Simulation summary

We ran DFT-r2SCAN on cubic LaCu5 (F-43m) and found that its volume of the conventional unit cell is 364.3 Å³ and its number of atoms in the cell is 24.

When monoclinic Cs2Cu2Cd2Se3S (Cm) is calculated with DFT-r2SCAN, the volume of the conventional unit cell is 587.7 Å³ and the number of formula units Z is 2.

When cubic barium yttrium oxide (Fd-3m) is calculated with MACE-MPA-0 (machine-learned potential), the volume of the conventional unit cell (56 atoms) is 1012 Å³ and the volume per atom is 18.07 Å³.

We ran DFT-r2SCAN on HgP2 (P21/c) and found that its volume of the conventional unit cell is 556.8 Å³ and its number of atoms in the cell is 24.

When triclinic Fe5P6TeO24 (P1) is calculated with r²SCAN+U, the volume of the conventional unit cell (Z = 1) is 445.3 Å³.

We ran r²SCAN+rVV10 on SrZn2As2 (P-3m1) and found that its volume of the conventional unit cell is 110.2 Å³ and its number of atoms in the cell is 5.

When Rb2PtC2 (P-3m1) is calculated with DFT-PBE, the volume of the conventional unit cell (Z = 1) is 135.9 Å³ and the volume per atom is 27.18 Å³.

We ran DFT-r2SCAN on hcp platinum and found that its volume of the conventional unit cell (2 atoms) is 30.90 Å³.

When monoclinic LiTa5Os4 (C2/m) is calculated with DFT-r2SCAN, the volume of the conventional unit cell is 315.8 Å³ and the number of formula units Z is 2.

When rhombohedral W4Mo3 (R-3m) is calculated with DFT-r2SCAN, the volume of the conventional unit cell (hexagonal axes) is 331.5 Å³ and the number of formula units Z is 3.

We ran DFT-PBEsol on tetragonal Cd2PbSiP4 (I-42m) and found that its volume of the conventional unit cell (Z = 2) is 377.9 Å³.

We ran rSCAN on rocksalt table salt and found that its volume of the conventional unit cell (8 atoms) is 176.0 Å³ and its volume per atom is 22.00 Å³.

When tetragonal In3SbAs2 (I-4m2) is calculated with PET-MAD-S 1.6 (machine-learned potential), the volume of the conventional unit cell is 365.8 Å³, the number of atoms in the cell is 12 and the volume per atom is 30.48 Å³.

When cubic FeRhAl2 (Fm-3m) is calculated with PET-OMat-S (machine-learned potential), the volume of the conventional unit cell (Z = 4) is 202.3 Å³.

We ran PBE+D3(BJ) on W2Mo2S5Se3 (Cm) and found that its volume of the conventional unit cell is 438.3 Å³ and its number of formula units Z is 2.

We ran DFT-r2SCAN on orthorhombic InSn5 (Cmmm) and found that its volume of the conventional unit cell (Z = 2) is 325.1 Å³.